{"formula": "Co3Fe", "sg": "R-3m", "xc": "CHGNet 0.3.0 (machine-learned potential)", "conventional cell volume (hexagonal axes) [Å³]": 130.2, "number of atoms in the cell": 12, "volume per atom [Å³]": 10.85}
{"formula": "Mn3FeCo4Sb2", "sg": "I4/mmm", "xc": "r²SCAN", "conventional cell volume (20 atoms) [Å³]": 293.2}
{"formula": "InGaO3", "sg": "R3c", "xc": "r2SCAN+D3(BJ)", "unit-cell volume (hexagonal axes, Z = 6) [Å³]": 329.5, "volume per atom [Å³]": 10.98}
{"formula": "Nb2Au", "sg": "I4/mcm", "xc": "r²SCAN", "volume of the conventional unit cell (12 atoms) [Å³]": 220.3}
{"formula": "CSi2", "sg": "P3m1", "xc": "r²SCAN", "conventional cell volume (12 atoms) [Å³]": 146.8, "volume per atom [Å³]": 12.24}
{"formula": "Na2AlFeO4", "sg": "P2/m", "xc": "r²SCAN", "conventional cell volume (Z = 1) [Å³]": 79.55}
{"formula": "Zn2Te3O8", "sg": "C2/c", "xc": "PBEsol", "unit cell volume (Z = 4) [Å³]": 754.5}
{"formula": "Sr3Pt2Zn3", "sg": "Cmcm", "xc": "r²SCAN", "unit-cell volume (Z = 4) [Å³]": 786.9}
{"formula": "2H-SiC", "sg": "P63mc", "xc": "PET-OMat-S (machine-learned potential)", "volume of the conventional unit cell (4 atoms) [Å³]": 42.01, "volume per atom [Å³]": 10.50}
{"formula": "RhPtZn6", "sg": "Fmmm", "xc": "r²SCAN", "cell volume [Å³]": 446.1, "number of atoms in the cell": 32}
{"formula": "SnGeCSi5", "sg": "Amm2", "xc": "GFN1-xTB (tight binding)", "remark": "doubtful: it relaxed to a cell whose proportions differ from the given one's by over 8%", "unit cell volume [Å³]": 316.2, "number of atoms in the cell": 16}
{"formula": "NaRhPdSb", "sg": "P4/nmm", "xc": "PBEsol", "unit cell volume [Å³]": 130.7, "number of atoms in the cell": 8}
{"formula": "FrAgF5", "sg": "C2/m", "xc": "PBEsol", "unit-cell volume (14 atoms) [Å³]": 260.3}
{"formula": "RhBiSb", "sg": "P2_1/c", "xc": "r²SCAN", "cell volume [Å³]": 282.1, "number of atoms in the cell": 12, "volume per atom [Å³]": 23.51}
{"formula": "GeNi2O4", "sg": "Fd-3m", "xc": "CHGNet 0.3.0 (machine-learned potential)", "volume of the unit cell [Å³]": 578.7, "number of formula units Z": 8}
{"formula": "Mg2STe", "sg": "Cm", "xc": "PBE", "unit-cell volume [Å³]": 451.3, "number of formula units Z": 4, "volume per atom [Å³]": 28.21}